{"formula": "non-crystalline Hf₀.₆₄Si₀.₃₆O₂", "xc": "r2SCAN+rVV10", "remark": "a learned potential made the glass", "isochoric specific heat capacity from harmonic phonons at 100 K [J g⁻¹ K⁻¹]": 0.136, "isochoric specific heat capacity from harmonic phonons at 150 K [J g⁻¹ K⁻¹]": 0.204, "isochoric specific heat capacity from harmonic phonons at 200 K [J g⁻¹ K⁻¹]": 0.258, "isochoric specific heat capacity from harmonic phonons at 250 K [J g⁻¹ K⁻¹]": 0.300, "isochoric specific heat capacity from harmonic phonons at 300 K [J g⁻¹ K⁻¹]": 0.333, "isochoric specific heat capacity from harmonic phonons at 400 K [J g⁻¹ K⁻¹]": 0.379}
{"formula": "non-crystalline Nb₀.₃₅Ti₀.₃₅Ta₀.₃O₂.₃₂₅", "xc": "r2SCAN+rVV10", "remark": "a learned potential made the glass", "isochoric specific heat capacity from harmonic phonons at 100 K [J g⁻¹ K⁻¹]": 0.174, "isochoric specific heat capacity from harmonic phonons at 150 K [J g⁻¹ K⁻¹]": 0.266, "isochoric specific heat capacity from harmonic phonons at 200 K [J g⁻¹ K⁻¹]": 0.337, "isochoric specific heat capacity from harmonic phonons at 250 K [J g⁻¹ K⁻¹]": 0.392, "isochoric specific heat capacity from harmonic phonons at 300 K [J g⁻¹ K⁻¹]": 0.432, "isochoric specific heat capacity from harmonic phonons at 400 K [J g⁻¹ K⁻¹]": 0.486}
{"formula": "non-crystalline AlSiOxNy (Al:Si = 50:50, O:N = 50:50)", "xc": "r2SCAN+rVV10", "remark": "a learned potential made the glass", "isochoric specific heat capacity from harmonic phonons at 500 K [J g⁻¹ K⁻¹]": 0.984, "isochoric specific heat capacity from harmonic phonons at 600 K [J g⁻¹ K⁻¹]": 1.05}
{"formula": "non-crystalline Sn₀.₇₉Si₀.₁₃Zn₀.₀₈O₁.₉₂", "xc": "r2SCAN+rVV10", "remark": "a learned potential made the glass", "isochoric specific heat capacity from harmonic phonons at 100 K [J g⁻¹ K⁻¹]": 0.165, "isochoric specific heat capacity from harmonic phonons at 150 K [J g⁻¹ K⁻¹]": 0.247, "isochoric specific heat capacity from harmonic phonons at 200 K [J g⁻¹ K⁻¹]": 0.312, "isochoric specific heat capacity from harmonic phonons at 250 K [J g⁻¹ K⁻¹]": 0.362, "isochoric specific heat capacity from harmonic phonons at 300 K [J g⁻¹ K⁻¹]": 0.400, "isochoric specific heat capacity from harmonic phonons at 400 K [J g⁻¹ K⁻¹]": 0.450}
{"formula": "non-crystalline Ti₀.₆₂Bi₀.₃₈O₁.₈₁", "xc": "r2SCAN+rVV10", "remark": "a learned potential made the glass", "isochoric specific heat capacity from harmonic phonons at 100 K [J g⁻¹ K⁻¹]": 0.170, "isochoric specific heat capacity from harmonic phonons at 150 K [J g⁻¹ K⁻¹]": 0.250, "isochoric specific heat capacity from harmonic phonons at 200 K [J g⁻¹ K⁻¹]": 0.311, "isochoric specific heat capacity from harmonic phonons at 250 K [J g⁻¹ K⁻¹]": 0.357, "isochoric specific heat capacity from harmonic phonons at 300 K [J g⁻¹ K⁻¹]": 0.389, "isochoric specific heat capacity from harmonic phonons at 400 K [J g⁻¹ K⁻¹]": 0.431}
{"formula": "a-C₅Co₇₂Nb₆P₁₇", "xc": "DFT-r2SCAN", "remark": "a learned potential made the glass", "isochoric specific heat capacity from harmonic phonons at 500 K [J g⁻¹ K⁻¹]": 0.442, "isochoric specific heat capacity from harmonic phonons at 600 K [J g⁻¹ K⁻¹]": 0.448}
{"formula": "amorphous Ge40Te42Se18", "xc": "r2SCAN+rVV10", "remark": "a learned potential made the glass", "isochoric specific heat capacity from harmonic phonons at 500 K [J g⁻¹ K⁻¹]": 0.254, "isochoric specific heat capacity from harmonic phonons at 600 K [J g⁻¹ K⁻¹]": 0.255}
{"formula": "a-Hf₂₅Ni₅₅Zr₂₀", "xc": "DFT-r2SCAN", "remark": "a learned potential made the glass", "isochoric specific heat capacity from harmonic phonons at 500 K [J g⁻¹ K⁻¹]": 0.257, "isochoric specific heat capacity from harmonic phonons at 600 K [J g⁻¹ K⁻¹]": 0.259}